When Al4MgNb2 in No. 139 is calculated with r²SCAN, the volume of the unit cell is 252.3 Å³ and the number of formula units Z is 2.

When CsITe3 in No. 4 is calculated with r²SCAN, the unit-cell volume (80 atoms) is 3683 Å³.

When BFe4Ru8 in No. 227 is calculated with GGA-PBE, the cell volume is 1327 Å³ and the number of formula units Z is 8.

When Zr5GaCd2 in I4/mcm is calculated with r²SCAN, the unit cell volume (32 atoms) is 686.5 Å³ and the volume per atom is 21.45 Å³.